{"compound": "CoPtNiSi3", "space_group": "Pmm2", "method": "DFT (r2SCAN)", "cell volume V [Å³]": 80.99, "number of formula units Z": 1, "volume per atom [Å³]": 13.50}
{"compound": "GeHf2Si", "space_group": "Pmn2_1", "method": "HISS", "cell volume V [Å³]": 139.0, "number of formula units Z": 2}
{"compound": "Al8HfTi3", "space_group": "P3m1", "method": "DFT (r2SCAN)", "cell volume V [Å³]": 193.7, "number of formula units Z": 1, "volume per atom [Å³]": 16.14}
{"compound": "Hf3InN", "space_group": "Cmcm", "method": "r²SCANh", "cell volume V (Z = 4) [Å³]": 353.4}
{"compound": "HoNaO6Ti2", "space_group": "Pmn2_1", "method": "DFT (PBEsol)", "cell volume V [Å³]": 216.0, "number of formula units Z": 2}
{"compound": "Cs2In2Se6Si", "space_group": "I4/mcm", "method": "hybrid DFT (HSE06)", "cell volume V (44 atoms) [Å³]": 1603, "volume per atom [Å³]": 36.43}
{"compound": "AlIn2Te4", "space_group": "I-42m", "method": "DFT (PBEsol)", "cell volume V [Å³]": 474.3, "number of atoms in the cell": 14, "volume per atom [Å³]": 33.88}
{"compound": "Y2NiZn", "space_group": "P4/mmm", "method": "hybrid DFT (HSE06)", "cell volume V (4 atoms) [Å³]": 84.25}
{"compound": "V3FePd12", "space_group": "P4/mmm", "method": "DFT (r2SCAN)", "cell volume V [Å³]": 232.5, "number of atoms in the cell": 16}
{"compound": "In4Mo2Sc", "space_group": "I4/mmm", "method": "HISS", "cell volume V [Å³]": 276.2, "number of formula units Z": 2}
{"compound": "silicon dioxide", "space_group": "I-4", "method": "Tersoff (force field)", "cell volume V (Z = 8) [Å³]": 401.6}
{"compound": "Cu2O4Pd", "space_group": "C2/m", "method": "DFT (r2SCAN)", "cell volume V [Å³]": 155.0, "number of atoms in the cell": 14}
{"compound": "Sr11Ge4N6", "space_group": "P4/nbm", "method": "DFT (r2SCAN)", "cell volume V [Å³]": 992.9, "number of atoms in the cell": 42}
{"compound": "YB12", "space_group": "Fm-3m", "method": "PET-MAD-S 1.6 (machine-learned potential)", "cell volume V (Z = 4) [Å³]": 418.6}
{"compound": "ScGeSe3", "space_group": "Cmc21", "method": "HSE06+D3", "cell volume V (20 atoms) [Å³]": 452.4}
{"compound": "AsO5PuTl", "space_group": "C2/c", "method": "DFT (r2SCAN)", "cell volume V (Z = 4) [Å³]": 536.0}
{"compound": "InLaYZn", "space_group": "F-43m", "method": "PBEsol+SOC", "cell volume V (16 atoms) [Å³]": 413.9, "volume per atom [Å³]": 25.87}
{"compound": "BrF2Rb", "space_group": "R-3m", "method": "DFT (r2SCAN)", "cell volume V (hexagonal axes, Z = 3) [Å³]": 324.2, "volume per atom [Å³]": 27.01}
{"compound": "HgK2O2", "space_group": "I4/mmm", "method": "DFT (PBEsol)", "cell volume V (10 atoms) [Å³]": 211.3}
{"compound": "HfSi2Zr2", "space_group": "P4/mbm", "method": "DFT (r2SCAN)", "cell volume V (Z = 2) [Å³]": 184.7}
{"compound": "CrNaSe2", "space_group": "P-3m1", "method": "DFT-LDA", "cell volume V (4 atoms) [Å³]": 77.72}
{"compound": "zinc hexafluorozirconate", "space_group": "R-3", "method": "BEEF-vdW", "cell volume V (hexagonal axes) [Å³]": 379.7, "number of formula units Z": 3, "volume per atom [Å³]": 15.82}
{"compound": "CsRbHBr", "space_group": "R3m", "method": "DFT (r2SCAN)", "cell volume V (hexagonal axes) [Å³]": 450.6, "number of atoms in the cell": 12}
{"compound": "CsCl-type OsTi", "method": "DFT (PBEsol)", "cell volume V (2 atoms) [Å³]": 28.70}